| Compound | Symmetry | System | Theory | Result |
|---|---|---|---|---|
| mercury cadmium telluride Hg<sub>2</sub>CdTe<sub>3</sub> | Cc | - | r2SCAN+rVV10 | elastic tensor component C<sub>11</sub> 64.9 GPa; elastic tensor component C<sub>12</sub> 33.9 GPa; elastic tensor component C<sub>13</sub> 30.0 GPa; elastic tensor component C<sub>22</sub> 64.9 GPa; elastic tensor component C<sub>23</sub> 30.0 GPa; elastic tensor component C<sub>33</sub> 69.1 GPa |
| Ta3Pd2 | I4/mmm | - | GGA-PBEsol | C<sub>33</sub> 293.4 GPa; C<sub>44</sub> 107.6 GPa; Poisson's ratio ν<sub>H</sub> in the Hill approximation 0.351 |
| scandium platinum arsenide ScPtAs | P-62m | - | r²SCAN | absorption cross section per unit volume of a small sphere in water from 400 to 700 nm 12 μm²/μm³; absorption cross section per unit volume of a small sphere in water from 700 to 1350 nm 3.8 μm²/μm³ |
| HgGa<sub>4</sub>P<sub>4</sub>Se | R3m | - | r²SCAN | effective mass of holes in the a–b plane 0.73 mₑ; c-axis hole effective mass 14 mₑ |
| magnesium cobalt indium boride Mg<sub>2</sub>Co<sub>5</sub>InB<sub>2</sub> | P4/mbm | - | r²SCAN | modulus of rigidity (G) 81.2 GPa; Young's modulus E 205 GPa; Poisson coefficient 0.26; density 6.92 g/cc; bulk modulus −V(∂P/∂V) 143 GPa; A^U 0.53 |
| CaPtAs | I41md | - | r²SCAN | Drude plasma frequency 3.86 eV; rms Fermi velocity ⟨v_F²⟩^(1/2) 6.41 ×10⁵ m/s; product of electrical resistivity ρ and carrier mean free path λ 21.6 ×10⁻¹⁶ Ω m²; minimum unscreened plasma frequency 3.42 eV; highest plasma frequency ω<sub>p</sub> in any direction 4.06 eV; ρλ along the most favorable axis 19.0 ×10⁻¹⁶ Ω m² |
| MgAg<sub>3</sub>Ga<sub>3</sub> intermetallic | R-3 | neutral C<sub>i</sub> center, supercell size: 28 atoms | GGA-PBEsol | average DOS within approximately ±0.4 eV of the Fermi level 0.305 states/eV per atom |
| cesium lithium zirconium fluoride CsLiZrF<sub>6</sub> | P312 | - | HSE | formation enthalpy -3.6 eV atom⁻¹ |
| Zn2MnO3 | Cc | at 300 K | r2SCAN+U | κ<sub>lat</sub> 26 W/m·K; lattice thermal conductivity without isotope scattering 27 W/m·K; lattice thermal conductivity including grain-boundary scattering (100 nm grains) 14 W/m·K; lattice heat diffusivity 9.6 mm²/s; volumetric heat capacity at constant volume 2.72 MJ/(m³ K); heat-capacity-weighted anharmonic linewidth-to-frequency ratio in percent 0.84 |
| La<sub>2</sub>Ag<sub>15</sub>In<sub>2</sub> intermetallic | R-3m | - | r²SCAN | Drude plasma frequency 3.91 eV; rms Fermi velocity ⟨v_F²⟩^(1/2) 4.78 ×10⁵ m/s; product of electrical resistivity ρ and carrier mean free path λ 16.7 ×10⁻¹⁶ Ω m²; minimum unscreened plasma frequency 3.79 eV; highest plasma frequency ω<sub>p</sub> in any direction 4.13 eV; ρλ along the most favorable axis 15.6 ×10⁻¹⁶ Ω m² |
| Ag<sub>2</sub>Mg<sub>2</sub>TeO<sub>6</sub> | C2/m | - | r²SCAN | average ħω_LO 62 meV |
| RbBa<sub>2</sub>P<sub>5</sub>O<sub>15</sub> | Pc | using the r²SCAN-relaxed structure | HLE17 | calculated smallest valence-to-conduction band separation at the same k-point 6.68 eV |